Computed values

## AgMgGaF6 (P-31c), interstitial H
r²SCAN with HSE06 band edges results
zero-phonon line energy E$_{ZPL}$ for capture of a hole by the defect with charge -1: 2.73 eV
relaxation energy for hole capture in charge state -1: 1.79 eV
classical barrier for nonradiative hole capture in charge state -1: 0.12 eV

## Co$_3$TiO$_8$ (P2$_1$/c), (101) surface plane
DFT-r2SCAN results
E$_{surf}$: 1.26 J/m^2

## CaSc$_2$S$_4$ (Pnma), Sc$_\text{Ca}$ center, defect formation energy minimized over growth conditions
r²SCAN with HSE06 band edges results
formation energy (charge +1, Fermi level at VBM): -0.96 eV
formation energy (charge 0, Fermi level at VBM): 0.97 eV
formation energy (charge -1, Fermi level at VBM): 3.79 eV

## amorphous Si$_{0.863}$C$_{0.137}$:H (5 at.% H, 2.336 g/cm3)
r²SCAN+rVV10 results
remark: a learned potential made the glass
modulus of elasticity in tension: 128.561 GPa
average bond length: 2.251 Å
formation energy: 0.248 eV/atom
pressure (p): -2.171 GPa

## TiMnIr$_2$ (P4/mmm)
DFT-r2SCAN results
largest local moment: 3.68 Bohr magnetons
saturation magnetization: 0.00 T
modulus of the electron spin polarization P(E$_F$): 0.00 %
energetic preference for ferromagnetism over the lowest-lying alternative ordering: -132 meV per magnetic atom

## Zr$_2$Pd$_4$HgAu (Cmmm)
r²SCAN+D3(BJ) results
D(E) averaged from about 0.4 eV below to about 0.4 eV above E$_F$: 0.409 states/eV per atom

## Hf2ZrTiN4 (P2/m)
DFT-r2SCAN results
modulus of rigidity (G): 169 GPa
modulus of elasticity in tension: 418 GPa
Poisson ratio (ν): 0.24
ρ: 10.2 g/cm^3
bulk modulus B: 269 GPa
universal anisotropy factor A$_U$: 0.30

## MnCs3H5 (I4/mcm)
DFT-r2SCAN results
total magnetic moment per atom: 0.00 μ_B/atom

## AuIn2 (Fm-3m), Li substituting for Au, 1 in 8
DFT (LDA) results
D(E) averaged from about 0.4 eV below to about 0.4 eV above E$_F$: 0.314 states/eV per atom

## CsLu2F7 (Cmmm)
DFT-r2SCAN results
average Bader charge of Cs: 0.94 e
average Bader charge of Lu: 2.37 e
average Bader charge of F: -0.81 e

## K$_2$Ge(IO$_3$)$_6$ (R$\bar{3}$), N$_\text{O}$ center, Wyckoff position 18f (0.08, 0.16, 0.1)
r²SCAN with HSE06 band edges results
full width at half maximum of the emission band at 300 K for electron capture at charge 0: 0.67 eV

## Sr$_4$NiFe$_3$O$_{12}$ (Im$\bar{3}$m)
DFT-HSE06 results
highest Fe on-site moment magnitude within atom-centered spheres: 3.33 Bohr magnetons
highest Ni on-site moment magnitude within atom-centered spheres: 1.26 Bohr magnetons

## KNaCoBr$_4$ (P2$_1$/m)
r²SCAN+U+rVV10 results
effective hole mass parallel to b: 3.7 m_0
hole mass 8° off the bc-plane normal: 6.6 m_0
m* of holes at 8° from the c-axis: 25 m_0

## TiGe$_2$O$_6$ (P4$_2$/mnm)
HSEsol results
total magnetic moment per atom: 0.00 μ_B/atom

## MgPb$_2$SnS$_4$ (P2/m), uniaxial strain ∥ [100]: +2.4%, transverse dimensions constant
DFT-PBEsol results
lowest zone-centre optic mode frequency (negative when imaginary): 38.97 cm⁻¹

## CaTi$_3$O$_7$ (Pnma)
DFT-r2SCAN results
Ca RMS displacement per axis at 298 K: 0.091 Å
Ti RMS displacement per axis at 298 K: 0.075 Å
O RMS displacement per axis at 298 K: 0.098 Å